Calculated properties

| formula | space group | theory | result |
|---|---|---|---|
| Ni2Cu3Al5 | Cm | MACE-MPA-0 (machine-learned potential) | cell volume V 270.9 Å³; number of formula units Z 2 |
| RhPt₃ | Pmmm | DFT-LDA | cell volume V 57.46 Å³; number of atoms in the cell 4 |
| Mn₂Zn₂Nb₂O₉ | P3̄c1 | PBE+U | cell volume V 358.5 Å³; number of formula units Z 2 |
| Mg₂HgZnS₄ | P4̄m2 | r2SCAN meta-GGA | cell volume V 181.2 Å³; number of atoms in the cell 8 |
| Hf₃Zr₂MnGaSb₂ | Amm2 | DFT (PBEsol) | cell volume V 369.0 Å³; number of formula units Z 2 |
| Cu₂Sb | P4/nmm | HSEsol | cell volume V (6 atoms) 95.04 Å³ |
| RbLa3O4Br2 | P4/mmm | r2SCAN meta-GGA | cell volume V 230.3 Å³; number of atoms in the cell 10; volume per atom 23.03 Å³ |
| GaZn2Ge | R3m | r²SCAN+SOC | cell volume V (hexagonal axes, Z = 3) 214.8 Å³; volume per atom 17.90 Å³ |
| SrPtO₃ | Cmcm | HSE06 hybrid DFT | cell volume V 246.6 Å³; number of formula units Z 4 |
| KAlH₄ | I4₁/amd | HSE06 hybrid DFT | cell volume V (24 atoms) 373.9 Å³ |
| CoNiPt | P21/m | r2SCAN meta-GGA | cell volume V (6 atoms) 74.94 Å³ |
| V | P6/mmm | SCAN+rVV10 | cell volume V 39.97 Å³; number of atoms in the cell 3; volume per atom 13.32 Å³ |
| GaGe₂SbTe₅ | P3m1 | rVV10 | cell volume V 269.5 Å³; number of atoms in the cell 9; volume per atom 29.95 Å³ |
| GdCoGe₃ | I4mm | SevenNet-l3i5 (machine-learned potential) | cell volume V 181.7 Å³; number of formula units Z 2 |
| Ta₄Co₅ | I4/mmm | r2SCAN meta-GGA | cell volume V (18 atoms) 242.5 Å³ |
| BaPbZr₂O₆ | Amm2 | MACE-MPA-0 (machine-learned potential) | cell volume V 306.8 Å³; number of atoms in the cell 20 |
| Al₂SeSBr₂ | Pm | HSE06+D3 | cell volume V (6 atoms) 161.1 Å³ |
| GaAl2Sb3 | Cc | DFT (PBEsol) | cell volume V 695.1 Å³; number of formula units Z 4 |
| W₂P₃ | P6̄m2 | rev-vdW-DF2 | cell volume V 78.52 Å³; number of atoms in the cell 5 |
| MnCo₂Ni₈ | C2/m | r2SCAN meta-GGA | cell volume V 237.8 Å³; number of atoms in the cell 22 |
| Rb2ScPaS4 | P2/m | r²SCAN+rVV10 | cell volume V 205.5 Å³; number of atoms in the cell 8 |
| rock-salt AgCl | - | r²SCAN-L | cell volume V (Z = 4) 173.2 Å³; volume per atom 21.65 Å³ |
| Al₃B₅N₅As₃ | P3m1 | r²SCAN+rVV10 | cell volume V 179.7 Å³; number of atoms in the cell 16 |
| Na₃AcBi₂Se₆ | C2/m | r²SCAN+rVV10 | cell volume V (24 atoms) 662.2 Å³; volume per atom 27.59 Å³ |
| BiSbO₄ | I4₁/a | HISS | cell volume V (Z = 4) 320.2 Å³; volume per atom 13.34 Å³ |
| Ba₃TaTe₅ | P6̄2m | r²SCAN+rVV10 | cell volume V (18 atoms) 597.4 Å³ |
| Na₂WBr₆ | Fm3̄m | DFT (PBEsol) | cell volume V (Z = 4) 1024 Å³ |
| TaWSe₃S | Pm | BEEF-vdW | cell volume V (Z = 1) 132.9 Å³ |
| ZrCrB4 | Cmmm | DFT (PBE) | cell volume V (Z = 4) 217.0 Å³ |
| OsAl2 | I4/mmm | r2SCAN meta-GGA | cell volume V 82.80 Å³; number of atoms in the cell 6 |
| LiI | P6₃mc | PET-OMAD-S (machine-learned potential) | cell volume V 127.1 Å³; number of atoms in the cell 4 |
| Sn(NH₃)₂Br₂ | Imm2 | r²SCAN+rVV10 | cell volume V 328.9 Å³; number of formula units Z 2; volume per atom 14.95 Å³ |